Simulation summary

## MoO2I2 in C2/c, at 6 GPa
r²SCAN+rVV10 results
lowest zone-center optical phonon frequency (negative if imaginary): 49.77 cm⁻¹

## copper monoxide (CuO) in No. 131, lattice parameters set to AgO values
BLYP results
lowest zone-center optical phonon frequency (negative if imaginary): 100.6 cm⁻¹

## 1T-vanadium(IV) sulfide, uniaxial strain ∥ [11-20]: +2.4%, transverse dimensions constant
HSE06+D3(BJ) results
lowest zone-center optical phonon frequency (negative if imaginary): 192.2 cm⁻¹

## As4Se5 in P21/m, at 3 GPa
MACE-MPA-0+D3(BJ) (machine-learned potential) results
lowest zone-center optical phonon frequency (negative if imaginary): 13.66 cm⁻¹

## ordered Cd$_{0.5}$Hg$_{0.5}$S in No. 26
PBEsol results
lowest zone-center optical phonon frequency (negative if imaginary): 24.25 cm⁻¹
lattice thermal conductivity at 300 K, averaged over x, y and z: 1.991 W/m·K
average lattice thermal conductivity of the isotopically pure crystal at 300 K: 2.010 W/m·K

## calcium aluminum fluoride Ca$_{2}$AlF$_{8}$ in No. 12, +4.5% [100]/[010] shear strain
r2SCAN results
lowest zone-center optical phonon frequency (negative if imaginary): 99.76 cm⁻¹

## Cu2 S4 Si1 Sr1 in No. 121, +2.4% isotropic strain within the (001) plane
r²SCAN+D3(BJ)-ATM results
lowest zone-center optical phonon frequency (negative if imaginary): 43.06 cm⁻¹
mean high-frequency relative permittivity: 6.431
zero-frequency electronic refractive index (directional average): 2.536

## V5Mo in P4/mmm
PET-MAD-S 1.6 (machine-learned potential) results
lowest zone-center optical phonon frequency (negative if imaginary): 95.47 cm⁻¹

## calcium rhodium gallium silicide CaRh$_{2}$GaSi in No. 107
HSE06 results
lowest zone-center optical phonon frequency (negative if imaginary): 158.6 cm⁻¹

## barium platinum zinc germanide BaPtZn$_{2}$Ge in No. 107
PBEsol results
lowest zone-center optical phonon frequency (negative if imaginary): 65.13 cm⁻¹
phonon-limited basal-plane resistivity at 300 K: 31.04 μΩ-cm
300 K lattice-scattering resistivity along c: 20.25 μΩ-cm
λ: 0.428
electronic mean free path at T = 300 K: 8.286 nm

## MgY$_{2}$Rh$_{2}$ intermetallic in No. 71, at 3 GPa
r2SCAN results
lowest zone-center optical phonon frequency (negative if imaginary): 110.3 cm⁻¹

## Co$_{2}$Ni$_{3}$Ag intermetallic in No. 123, +0.75% isotropic strain within the (001) plane
PBEsol results
lowest zone-center optical phonon frequency (negative if imaginary): 91.19 cm⁻¹

## TlSe-type In$_{0.5}$Ga$_{0.5}$Te in No. 140, at 4 GPa
PBEsol results
lowest zone-center optical phonon frequency (negative if imaginary): 35.15 cm⁻¹

## mercury bismuth fluoride HgBi$_{2}$F$_{8}$ in No. 12
SevenNet-l3i5 (machine-learned potential) results
lowest zone-center optical phonon frequency (negative if imaginary): 63.00 cm⁻¹

## Au$_{3}$Zn intermetallic in No. 123
vdW-DF-cx results
lowest zone-center optical phonon frequency (negative if imaginary): 65.27 cm⁻¹

## β-cobalt monoaluminide, +2.4% [110]/[001] shear strain
HSE06 results
lowest zone-center optical phonon frequency (negative if imaginary): 323.7 cm⁻¹

## CdAs2 in I4122, -4.5% biaxial strain in the (110) plane, other dimensions held
HSE06 results
lowest zone-center optical phonon frequency (negative if imaginary): 47.25 cm⁻¹

## Sc$_{3}$Ru$_{2}$Cd intermetallic in No. 123
HSE06 results
lowest zone-center optical phonon frequency (negative if imaginary): 81.30 cm⁻¹

## NaAgCdGeO4 in I-4, on the lattice of NaAgCdPbO4
PBEsol results
lowest zone-center optical phonon frequency (negative if imaginary): 26.69 cm⁻¹

## ε1-Cu3Ge in Pmmn, -1.5% biaxial strain in the (001) plane
PBEsol results
lowest zone-center optical phonon frequency (negative if imaginary): 96.94 cm⁻¹

## ruthenium copper platinum oxide Ru$_{2}$CuPtO$_{8}$ in No. 71, -1.5% isotropic strain within the (100) plane
PBEsol results
lowest zone-center optical phonon frequency (negative if imaginary): 36.57 cm⁻¹

## ordered Cd$_{0.5}$Mg$_{0.5}$S in No. 123
PBEsol results
lowest zone-center optical phonon frequency (negative if imaginary): 75.62 cm⁻¹

## C3 Ge4 Mo6 Pb1 in No. 160
PET-MAD-S 1.6 (machine-learned potential) results
lowest zone-center optical phonon frequency (negative if imaginary): -46.68 cm⁻¹

## 4H-carborundum, +4.5% [0001]/[1-100] shear strain
r2SCAN results
lowest zone-center optical phonon frequency (negative if imaginary): 198.3 cm⁻¹

## silver zinc hafnium telluride Ag$_{2}$ZnHfTe$_{4}$ in No. 82
SevenNet-l3i5 (machine-learned potential) results
lowest zone-center optical phonon frequency (negative if imaginary): 22.05 cm⁻¹

## Rb2AuCuTe2 in C2/m
PET-OMat-S+D3(BJ) (machine-learned potential) results
lowest zone-center optical phonon frequency (negative if imaginary): 16.55 cm⁻¹

## C1 Mn2 Sb1 in No. 194, lattice parameters set to Nb$_{2}$CSb values
HSE06 results
lowest zone-center optical phonon frequency (negative if imaginary): 47.10 cm⁻¹

## MnFeAl$_{2}$ intermetallic in No. 123, +2% equibiaxial strain in (100), other strain components zero
HSE06 results
lowest zone-center optical phonon frequency (negative if imaginary): 137.7 cm⁻¹

## CaPdAl$_{6}$ intermetallic in No. 123, -2.4% equibiaxial strain in (001), other strain components zero
MACE-MPA-0 (machine-learned potential) results
lowest zone-center optical phonon frequency (negative if imaginary): 103.9 cm⁻¹

## RbLaO2 in R-3m
PBEsol results
lowest zone-center optical phonon frequency (negative if imaginary): 62.18 cm⁻¹
lattice thermal conductivity at 300 K, averaged over x, y and z: 4.516 W/m·K
lattice contribution to the thermal conductivity normal to the c axis at 300 K: 5.614 W/m·K
c-axis component of the lattice thermal conductivity tensor at 300 K: 2.320 W/m·K
average lattice thermal conductivity of the isotopically pure crystal at 300 K: 4.536 W/m·K

## HP1-silicon(IV) sulfide in No. 14, +0.8% [010] uniaxial strain
PET-OMat-S+D3(BJ) (machine-learned potential) results
lowest zone-center optical phonon frequency (negative if imaginary): 82.24 cm⁻¹

## Gd1 O4 Sb1 in No. 13
PBEsol results
lowest zone-center optical phonon frequency (negative if imaginary): 102.8 cm⁻¹